Calculated properties

Cs3RbTlBr5 (P1)
functional: MACE-MPA-0 (machine-learned potential)
conventional cell volume (Z = 1): 464.5 Å³

PtNiSi (Pm)
functional: MACE-MPA-0 (machine-learned potential)
cell volume V: 118.1 Å³
number of atoms in the cell: 9
volume per atom: 13.12 Å³

Mo2N (P-31m)
functional: GGA-PBEsol
unit cell volume: 107.5 Å³
number of atoms in the cell: 9

Be3ZnS3Te (Pm)
functional: GGA-PBEsol
cell volume: 139.0 Å³
number of formula units Z: 1

SrSnF6 (R-3m)
functional: PET-MAD-S 1.6+D3(BJ) (machine-learned potential)
unit cell volume (hexagonal axes): 326.8 Å³
number of formula units Z: 3

V4SiAs4 (P2_1/m)
functional: r2SCAN+rVV10
unit-cell volume (Z = 8): 1122 Å³

SrPbB8O14 (Pm)
functional: r²SCAN
unit cell volume: 203.5 Å³
number of atoms in the cell: 24

Rb2ZrO3 (Cmcm)
functional: r2SCAN+rVV10
unit cell volume: 460.6 Å³
number of atoms in the cell: 24